Simulation summary

* AgHgSI (space group P2221): DFT (r2SCAN) net moment 0.00 μB/atom
* Mg3BN3 (space group Cmcm): DFT (r2SCAN) net moment 0.00 μB/atom
* Hf2B3Cl (space group P-3m1): r2SCAN+rVV10 net moment 0.00 μB/atom
* KGa3 (space group I-4m2): DFT (r2SCAN) net moment 0.00 μB/atom